| crystal | symmetry | theory | result |
|---|---|---|---|
| SnAs | P6₃/mmc, No. 194 | r²SCAN | unit cell volume (4 atoms) 96.76 Å³ |
| SnNbSr₂O₆ | P4/mmm, No. 123 | GGA-PBE | unit cell volume (Z = 1) 142.0 Å³; volume per atom 14.20 Å³ |
| TiTa4N5 | R-3m | r²SCAN | unit cell volume (hexagonal axes, 120 atoms) 1259 Å³; volume per atom 10.49 Å³ |
| γ-InSe | R3m | DFT-LDA | unit cell volume (hexagonal axes, 12 atoms) 333.5 Å³; volume per atom 27.79 Å³ |
| NpTl₂KCl₈ | P2/m, No. 10 | r2SCAN+rVV10 | unit cell volume 389.9 Å³; number of formula units Z 1 |
| MnSe | P6₃/mmc, No. 194 | WC | unit cell volume 74.47 Å³; number of formula units Z 2 |
| Zr2TaNb5O12 | P1 | MACE-MPA-0+D3(BJ) (machine-learned potential) | unit cell volume 283.8 Å³; number of atoms in the cell 20 |
| Ni₂PtMo | Pmm2, No. 25 | r2SCAN+rVV10 | unit cell volume 51.28 Å³; number of atoms in the cell 4 |
| In2Sb5 | R-3m | PET-OMAD-S (machine-learned potential) | unit cell volume (hexagonal axes, Z = 3) 549.4 Å³ |
| V2OF7 | Cm | r2SCAN+U+rVV10 | unit cell volume (Z = 2) 282.2 Å³; volume per atom 14.11 Å³ |
| PdTi₂BaAs₄ | Pbcm, No. 57 | r²SCAN | unit cell volume 672.0 Å³; number of formula units Z 4; volume per atom 21.00 Å³ |
| GaSbNAs | Pmn2₁, No. 31 | WC | unit cell volume (8 atoms) 160.2 Å³ |